{"formula": "IrRh₂Y₅", "sg": "Pbam", "xc": "r2SCAN", "interband part of Im ε(ω) at a photon energy of 3 eV": 15, "interband part of Im ε(ω) at a photon energy of 5 eV": 6.4}
{"formula": "Co₂Gd₃Ge₃", "sg": "Cmcm", "xc": "r2SCAN", "average volume per atom [Å³ per atom]": 20}
{"formula": "rhombohedral perovskite CuLaO₃", "xc": "r2SCAN+U", "largest site-resolved magnetic moment [μ_B]": 0.79, "net magnetization [T]": 0.00, "FM stabilisation energy against the most favourable competing order [meV per magnetic atom]": -184}
{"formula": "potassium thiotellurite", "sg": "P2₁/c", "xc": "r2SCAN", "ΔHf [eV atom⁻¹]": -0.9}
{"formula": "SrZnGa3", "sg": "I-4m2", "xc": "r2SCAN", "volume-normalised absorption cross-section of a small spherical particle in water over 400–700 nm [μm²/μm³]": 11, "volume-normalised absorption cross-section of a small spherical particle in water over 700–1350 nm [μm²/μm³]": 6.4}
{"formula": "In₆Sc₅Ca", "sg": "Immm", "xc": "r2SCAN", "average volume per atom [Å³ per atom]": 23}
{"formula": "BiScSe₃", "sg": "Cm", "xc": "rVV10", "arithmetic mean of the Voigt and Reuss shear moduli [GPa]": 20.75, "E_Hill [GPa]": 52.61, "Poisson's ratio from the Hill-averaged bulk and shear moduli": 0.267}
{"formula": "ThNd", "sg": "R3̄m", "xc": "r2SCAN+rVV10", "average volume per atom [Å³ per atom]": 33}